Within hybrid DFT (HSE06), Ac3CuMn2O9 (P-3m1) is found to have a theoretical E_gap of 0.0 eV.
Within hybrid DFT (HSE06), BLuN2 (R-3c) is found to have a theoretical E_gap of 3.7 eV.
Within hybrid DFT (HSE06), Cl6Na2RhTl (R3) is found to have a theoretical E_gap of 3.0 eV.
Within revPBE0, InAl2N3 (I-4m2) (+1% biaxial strain in the (001) plane) is found to have a theoretical E_gap of 3.7 eV.